Computed values

[r²SCAN+D3(BJ)] Sr2ZnO2ClBr (I4mm): unit-cell volume = 261.8 Å³, number of atoms in the cell = 14
[DFT-PBEsol] In3AsSb2 (P3m1, no. 156): unit-cell volume = 389.5 Å³, number of formula units Z = 2, volume per atom = 32.46 Å³
[MACE-MPA-0 (machine-learned potential)] Zn2Ga2O5 (R3m, no. 160): unit-cell volume (hexagonal axes, 27 atoms) = 308.4 Å³
[PET-MAD-S 1.6 (machine-learned potential)] NiCu2 (Fm-3m, no. 225): unit-cell volume = 158.8 Å³, number of formula units Z = 4
[r²SCAN+rVV10] Be2PN3 (Imm2): unit-cell volume (12 atoms) = 92.76 Å³, volume per atom = 7.730 Å³
[DFT (LDA)] Nb2Os3Sn2 (R3m): unit-cell volume (hexagonal axes) = 366.7 Å³, number of atoms in the cell = 21
[DFT-HSE06] SrCaPt6Al4 (P6/mmm, no. 191): unit-cell volume = 215.0 Å³, number of formula units Z = 1
[LDA+U] YLuNbAsO8 (I-4m2): unit-cell volume = 315.8 Å³, number of formula units Z = 2, volume per atom = 13.16 Å³